{"formula": "RhMo₂", "sg": "No. 67", "xc": "GAM", "unit cell volume [Å³]": 183.8, "number of formula units Z": 4}
{"formula": "WSSe", "sg": "No. 12", "xc": "optPBE-vdW", "unit-cell volume (Z = 4) [Å³]": 242.6}
{"formula": "LiNbO3-type magnesium metastannate", "xc": "rigid-ion Morse (force field)", "volume of the unit cell (hexagonal axes) [Å³]": 336.7, "number of formula units Z": 6}
{"formula": "Ni₇Co₂FeMn₂", "sg": "No. 6", "xc": "DFT-PBEsol", "unit cell volume [Å³]": 127.8, "number of formula units Z": 1}
{"formula": "post-perovskite RhCaO₃", "xc": "DFT (r2SCAN)", "unit cell volume (20 atoms) [Å³]": 221.6}
{"formula": "In₂Cu", "sg": "No. 225", "xc": "DFT (LDA)", "unit cell volume [Å³]": 237.4, "number of formula units Z": 4}
{"formula": "GaCuIr₂", "sg": "No. 225", "xc": "PET-OMat-S (machine-learned potential)", "unit-cell volume [Å³]": 219.1, "number of formula units Z": 4, "volume per atom [Å³]": 13.69}
{"formula": "Ti2ReS3Se3", "sg": "Cm", "xc": "r2SCAN+rVV10", "unit cell volume (18 atoms) [Å³]": 359.8, "volume per atom [Å³]": 19.99}
{"formula": "Ir₂Rh", "sg": "No. 71", "xc": "DFT (r2SCAN)", "cell volume V [Å³]": 84.12, "number of atoms in the cell": 6}
{"formula": "HfP2", "sg": "P4/nmm", "xc": "DFT-PBEsol", "unit cell volume (Z = 2) [Å³]": 95.58, "volume per atom [Å³]": 15.93}
{"formula": "Ru₅Ge₂Si₃", "sg": "No. 123", "xc": "r2SCAN+rVV10", "cell volume V [Å³]": 127.9, "number of atoms in the cell": 10}
{"formula": "Sc4SnSe3", "sg": "Cmmm", "xc": "DFT-PBEsol", "unit cell volume [Å³]": 333.8, "number of atoms in the cell": 16, "volume per atom [Å³]": 20.86}